DFT results

Zr₆SnSi₂ (Immm) / r²SCAN / unit cell volume 745.2 Å³ / number of atoms in the cell 36 / volume per atom 20.70 Å³
CaSnSb₂O₈ (C2/m) / GGA-PBEsol (remark: doubtful: it relaxed to a cell whose proportions differ from the given one's by over 8%) / unit cell volume (24 atoms) 301.3 Å³
Ga₂Se₂S (Cm) / r²SCAN+D3(BJ) / conventional cell volume (20 atoms) 443.6 Å³
CaZn2AlSi (I-4m2) / GGA-PBEsol / cell volume (10 atoms) 178.2 Å³
Al₂Ga₂PAs₃ (Pm) / GGA-PBEsol / volume of the conventional unit cell 177.2 Å³ / number of formula units Z 1 / volume per atom 22.15 Å³
HfZr₂Al (I4/mmm) / rev-vdW-DF2 / conventional cell volume (8 atoms) 164.9 Å³
SiMo4Ge7 (Pm) / PET-OMAD-S (machine-learned potential) / unit cell volume 182.9 Å³ / number of formula units Z 1
rock-salt ScN (Fm-3m) / PET-OMAD-S (machine-learned potential) / unit cell volume (Z = 4) 89.09 Å³
NaCaCo2O4 (P2/m) / r²SCAN / unit cell volume 82.88 Å³ / number of atoms in the cell 8 / volume per atom 10.36 Å³
Au₄CuIn (F4̄3m) / MACE-MPA-0 (machine-learned potential) / cell volume V (Z = 4) 474.2 Å³
Cs2CrO4 (C2/m) / GGA-PBE / cell volume V 640.6 Å³ / number of atoms in the cell 28
KBrCl (C2/m) / r²SCAN+rVV10 / unit cell volume 393.6 Å³ / number of atoms in the cell 12
Cd₂Zn₄Se₃Te₃ (P3m1) / Stillinger-Weber (force field) / unit cell volume (12 atoms) 324.6 Å³
CaV₂O₆ (C2/m) / r²SCAN+U / volume of the unit cell 221.4 Å³ / number of atoms in the cell 18
NaSrTbCl6 (P3) / r²SCAN / unit cell volume (Z = 1) 211.1 Å³ / volume per atom 23.46 Å³
Hf₂ZrTiO₈ (Cmmm) / r²SCAN / volume of the unit cell 288.3 Å³ / number of formula units Z 2
Li₂ScTa (Pmm2) / GGA-PBEsol / unit-cell volume 74.58 Å³ / number of formula units Z 1
SbB₂H₆Br₃ (Cm) / r²SCAN+rVV10 / unit cell volume (24 atoms) 437.8 Å³ / volume per atom 18.24 Å³
Al₂CS (R3m) / SevenNet-l3i5+D3(BJ) (machine-learned potential) / unit cell volume (hexagonal axes) 182.7 Å³ / number of atoms in the cell 12
Be₂B₂O₅ (Pbcn) / r²SCAN / volume of the unit cell 256.7 Å³ / number of formula units Z 4
KTa2O4Cl2F (I4/mmm) / r²SCAN+rVV10 / volume of the conventional unit cell 342.6 Å³ / number of atoms in the cell 20 / volume per atom 17.13 Å³
NaTi₂CAs (P4mm) / GGA-PBEsol / unit-cell volume 95.17 Å³ / number of formula units Z 1
Hf₃NbIn₂ (Cmmm) / r²SCAN / cell volume V (12 atoms) 250.8 Å³
In₄PAs₃ (Cm) / GGA-PBEsol / cell volume V 440.2 Å³ / number of formula units Z 2 / volume per atom 27.52 Å³